With r²SCAN, we obtain for Al2SiTe (I-42d, #122) a mass density of 3.30 g/cc, an E_hull (compound itself excluded from the hull) of 36 meV per atom and a cohesive energy of 3.73 eV/atom.